First-principles data

PBEsol run on NaLiAgSb in F-43m finished: polycrystalline longitudinal sound velocity = 3.812 km s⁻¹, transverse sound velocity vt of the polycrystalline aggregate = 2.146 km s⁻¹, Debye characteristic temperature from elastic data = 264.1 K
r²SCAN run on Fe5Pt4Au in P4/mmm finished: bulk modulus B = 204 GPa
PBEsol+DMFT run on CoNi4 in Immm, in the RuNi4 lattice finished: largest long-lived d-shell local moment in the paramagnetic state = 1.409 Bohr magnetons, highest instantaneous on-site magnetic moment of the d electrons = 1.812 Bohr magnetons, quasiparticle mass enhancement = 2.927
r²SCAN run on Rb3Y3NpO8 in R-3m, 237Np Mössbauer spectroscopy finished: δIS (Np, rel. to NpAl2) = -9 mm/s
r²SCAN run on K3YSb2O6 in P-3m1 finished: electric field gradient Vzz at O = 7.51 ×10²¹ V/m², EFG asymmetry parameter η at the O site = 0.17, unsigned quadrupole coupling constant (QCC) of O = 4.65 MHz, O NQR frequency ν_NQR (highest line) = 1.39 MHz
r²SCAN run on Sc3Ga4(0 0 1) surface in Immm finished: workfunction = 2.68 eV
r²SCAN+rVV10 shifted to the HSE06 gap run on CsRbRu2S4 in Cm finished: calculated excess of the optical onset over the energy gap = 0.20 eV, absorption threshold for vertical transitions at α = 10 μm⁻¹ = 1.24 eV, photovoltaic efficiency limit of a 0.5 μm film from direct optical transitions = 26.0 %
r²SCAN run on TiPd5Au6 in Cmmm finished: bandwidth of hyperbolic dispersion = 0.00 eV, average imaginary part of the interband relative permittivity (800–2500 nm) = 54
r²SCAN run on Nb3Te in Pm-3n, P substituting for Te, 1 in 8 finished: a = 5.243 Å, avg. dopant–NN distance (12 neighbors) = 2.862 Å, relative change in volume per atom = -1.487 %
r²SCAN run on GaRh2Se4 in Fd-3m finished: interband part of Im ε(ω) at a photon energy of 3 eV = 14, interband part of Im ε(ω) at a photon energy of 5 eV = 7.3
r²SCAN run on Ba3CrN3 in P6_3/m finished: λ at the reflectance dip = 420 nm, reflectivity at the bottom of the spectral dip = 19 %
PBEsol run on Ga3AlN2As2 in Fmm2 finished: cell volume per atom = 16.2 Å³ per atom
r²SCAN+rVV10 run on NiS2 in P21/c finished: threshold photon energy ħω_ib for interband absorption = 0.77 eV, absorptance averaged over the solar spectrum in the opaque limit = 61 %, luminous transmittance of a 10 nm thick film = 37 %, bandwidth of hyperbolic dispersion = 0.00 eV, average imaginary part of the interband relative permittivity (800–2500 nm) = 7.3
r²SCAN+rVV10 with HSE06 band edges run on orthorhombic BiVO4 (010) grown on hexagonal AlN (11-20) finished: valence band discontinuity ΔEv (positive if higher in BiVO4) = -0.38 eV, conduction band discontinuity ΔEc (positive if higher in BiVO4) = -2.47 eV
HSE06 run on In2Al2SbAs3 in P-4m2, -1.5% strain applied along the [001] axis finished: lowest optical phonon frequency at Γ (imaginary shown as negative) = 41.51 cm⁻¹
r²SCAN with HSE06 band edges run on beta-Cs2I4O11, O-site Cl (Cl_O), 4e (0.4, 0.03, 0.61), μi from equilibrium with the host's decomposition phases (remark: further charges may be stable) finished: formation energy E_f of the defect with charge +1 for a Fermi level at the top of the valence band = -0.40 eV
HSE06 run on Ca3Cu2Ga in P4/mmm finished: lowest optical phonon frequency at Γ (imaginary shown as negative) = 69.98 cm⁻¹
r²SCAN+rVV10 run on Fdd2 Y3Ge5(010) on P63mc MgTe(11-20) (remark: this method failed a lab check: work of separation) finished: work of separation = 0.76 J/m2
r²SCAN+rVV10 run on Na2ZrGe2O7 in P-1 finished: cell volume per atom = 13.3 Å³ per atom
r²SCAN run on Cr2MnAl in Immm finished: perceptual lightness L* = 75, CIE 1976 a* coordinate = -1, b* value = -1, metric chroma C*ab = 1
r²SCAN run on CrMnPd6 in P4/mmm finished: electric field gradient Vzz at Cr = 0.50 ×10²¹ V/m², EFG asymmetry parameter η at the Cr site = 0.00, unsigned quadrupole coupling constant (QCC) of Cr = 1.83 MHz, Cr NQR frequency ν_NQR (highest line) = 0.916 MHz, electric field gradient Vzz at Mn = 0.07 ×10²¹ V/m², EFG asymmetry parameter η at the Mn site = 0.00
r²SCAN+rVV10 run on CdGa4Bi4S in R3m finished: absorptance averaged over the solar spectrum in the opaque limit = 57 %, luminous transmittance of a 10 nm thick film = 36 %, bandwidth of hyperbolic dispersion = 0.00 eV, average imaginary part of the interband relative permittivity (800–2500 nm) = 10
r²SCAN run on Cr2Nb5O4 in I4/mmm finished: theoretical density = 7.66 g cm⁻³, E_hull (compound itself excluded from the hull) = 46 meV per atom, E_coh per atom = 6.16 eV per atom, DOS at EF = 0.40 per eV per atom
r²SCAN+rVV10 run on TlYTe2 in R-3m, T/K = 300 finished: lattice thermal conductivity = 1.4 W/(m·K), κ_lat without phonon-isotope scattering = 1.4 W/(m·K), lattice thermal conductivity at a crystallite size of 100 nm = 0.99 W/(m·K), lattice thermal diffusivity = 1.1 mm²/s, volumetric specific heat at constant volume = 1.19 MJ/(m³ K), heat-capacity-weighted anharmonic linewidth-to-frequency ratio in percent = 2.9
r²SCAN run on V3RuIr2 in P4/mmm finished: ωp = 5.78 eV, root-mean-square Fermi velocity = 4.55 ×10⁵ m/s, ρλ = 7.18 ×10⁻¹⁶ Ω m², lowest Drude plasma frequency = 4.18 eV, maximum plasma frequency = 6.43 eV, figure of merit ρλ along the optimal transport axis = 5.63 ×10⁻¹⁶ Ω m²
r²SCAN+U run on CsPuHBr6 in P1 finished: distance between the nearest hydrogen and bromine atoms = 1.52 Å, distance between the nearest plutonium and bromine atoms = 2.70 Å, distance between the nearest cesium and bromine atoms = 3.73 Å
r²SCAN run on Ti3TaZn2 in Pmmm finished: slope of ln(magnetic moment) vs. ln(volume) = 2.36, bulk modulus B = 123 GPa
r²SCAN run on half-Heusler yttrium palladium bismuthide in F-43m finished: cell volume per atom = 24.9 Å³ per atom
r²SCAN run on Sr4Ca3Sn3N2 in Cmmm finished: DOS at the Fermi level (SOC included) = 0.07 per eV per atom
HSE06 run on LaBiGa2O6 in Cmc2_1 finished: calculated band gap = 4.43 eV
r²SCAN run on MgGa4Al in C2/m finished: average Bader charge of Mg = 1.57 e, average Bader charge of Ga = -0.55 e, average Bader charge of Al = 0.64 e
r²SCAN+rVV10 run on HgInCl in I4/mmm finished: electric field gradient Vzz at In = -6.81 ×10²¹ V/m², EFG asymmetry parameter η at the In site = 0.00, unsigned quadrupole coupling constant (QCC) of In = 127 MHz, In NQR frequency ν_NQR (highest line) = 21.2 MHz, electric field gradient Vzz at Cl = 0.24 ×10²¹ V/m², EFG asymmetry parameter η at the Cl site = 0.00